Simulation summary

## AlAuCs2H6 in Cm
PBEsol results
lowest zone-center optical phonon frequency (negative if imaginary): 34.17 cm-1
mean clamped-ion dielectric constant: 3.405
zero-frequency electronic refractive index (directional average): 1.845

## CrSbF6 in R-3
PBEsol0 results
lowest zone-center optical phonon frequency (negative if imaginary): 75.96 cm-1

## CoMo in P4/mmm
BEEF-vdW results
lowest zone-center optical phonon frequency (negative if imaginary): 173.4 cm-1

## In2CO in R-3m
HSE06 results
lowest zone-center optical phonon frequency (negative if imaginary): 51.83 cm-1

## ZrNa2Rb2S3Se in P1
PET-OMat-S (machine-learned potential) results
lowest zone-center optical phonon frequency (negative if imaginary): 37.45 cm-1

## Co3ScB2 in P6/mmm
PBEsol results
lowest zone-center optical phonon frequency (negative if imaginary): 163.3 cm-1

## BiTeS in C2/m, +3.6% uniaxial strain along [010]
PBEsol results
lowest zone-center optical phonon frequency (negative if imaginary): 28.71 cm-1

## Au2CaGe2 in I4/mmm
r²SCAN results
remark: doubtful
lowest zone-center optical phonon frequency (negative if imaginary): 13.20 cm-1

## La2CaGeN in P4/mmm, in the CaLa2SnN lattice
PBEsol results
lowest zone-center optical phonon frequency (negative if imaginary): 65.72 cm-1

## V2Mg2O7 in C2/m
PET-OMAD-S (machine-learned potential) results
lowest zone-center optical phonon frequency (negative if imaginary): 103.4 cm-1

## PbSnTe2 in R3m
HISS results
lowest zone-center optical phonon frequency (negative if imaginary): 40.52 cm-1

## BiMgSbF12 in P1, (001)-plane biaxial strain: +1.5%
PET-OMat-S+D3(BJ) (machine-learned potential) results
lowest zone-center optical phonon frequency (negative if imaginary): 64.82 cm-1

## B2NP in R3m, +1.5% biaxial strain in the (0001) plane, other dimensions held
PBEsol results
lowest zone-center optical phonon frequency (negative if imaginary): 190.2 cm-1

## Ba2WO4 in I4/mmm
PBEsol results
lowest zone-center optical phonon frequency (negative if imaginary): 91.46 cm-1

## Al4As3Sb in R3m
PBEsol results
lowest zone-center optical phonon frequency (negative if imaginary): 46.29 cm-1

## ordered PbS0.25Se0.5Te0.25 in R3m
SevenNet-0 (machine-learned potential) results
lowest zone-center optical phonon frequency (negative if imaginary): 28.38 cm-1